| Compound | Space group | System | Method | Result |
|---|---|---|---|---|
| LaSbTe | I4/mmm, #139 | - | r²SCAN+rVV10 | density of states at the Fermi level with spin-orbit coupling 0.20 per eV per atom |
| ordered Sc<sub>0.5</sub>Al<sub>0.5</sub>N | Pmc2<sub>1</sub>, #26 | scandium-site iron (Fe<sub>Sc</sub>) | r²SCAN with HSE06 band edges | number of unpaired spins in charge state +3 2; number of unpaired spins in charge state +2 3; number of unpaired spins in charge state +1 4; number of unpaired spins in charge state 0 5; number of unpaired spins in charge state -1 4; number of unpaired spins in charge state -2 3 |
| Sc3Zn3Al | Imm2 | - | r2SCAN | spontaneous magnetization 0.086 T; electron spin polarisation at ε<sub>F</sub> 18 % |
| CdGaAsS | R3m, #160 | electrons in the conduction band | HSE06+SOC | thermopower S with 1e+18 carriers/cm³ at 300 K -194 uV/K; thermopower S with 1e+19 carriers/cm³ at 300 K -62 uV/K |
| ordered Sr<sub>0.5</sub>Ca<sub>0.5</sub>Ag | P4/mmm, #123 | (110) surface plane, 5.3 Å slab | LDA | N(E) within ~0.2 eV of E<sub>F</sub> 0.595 states/eV per atom |
| Ti<sub>2</sub>PdSb<sub>3</sub> | P-4m2, #115 | - | HSE06 | volume 20.0 Å³ per atom |
| Gd<sub>2</sub>GeI<sub>2</sub> | P-3m1, #164 | - | r²SCAN+rVV10 | Néel temperature 19 K; T<sub>ord</sub> (mean field) 40 K; paramagnetic Curie temperature θ<sub>p</sub> -72 K; magnon energy bandwidth 3.9 meV; spin-wave velocity along the fastest direction 2.1 km s⁻¹ |
| Ni2In2Ga | Immm | - | r2SCAN | small-sphere absorption in water over the 400–700 nm range 14 μm²/μm³; small-sphere absorption in water over the 700–1350 nm range 6.2 μm²/μm³ |
| Fm-3m Ac(111) on P63/mmc Mg(10-10) | - | - | r²SCAN+rVV10 | ideal work of separation (W<sub>sep</sub>) 1.41 J m⁻²; shortest interatomic distance across the interface 3.32 Å; contact potential across the interface -0.517 eV |
| B2BaMgO5 | P21/c | at 600 K | r2SCAN | percentage ratio of third-order to harmonic forces under classical thermal sampling 19; Γ<sub>4ph</sub> as a percentage of Γ<sub>total</sub> for heat-carrying phonons 27; tunnelling contribution as a percentage of thermal conductivity 50 |
| YPtIn | P-62m, #189 | - | r2SCAN | formation energy -1.13 eV/atom |
| Ag3ScSb3Se8 | R-3m | - | r2SCAN | mean net atomic charge of Ag from Bader analysis 0.41 e; mean net atomic charge of Sc from Bader analysis 1.81 e; mean net atomic charge of Sb from Bader analysis 1.02 e; mean net atomic charge of Se from Bader analysis -0.76 e |